Computed values

- Zr5Cu6(131) surface [Cmmm]: r2SCAN E_surf 1.62 J m⁻²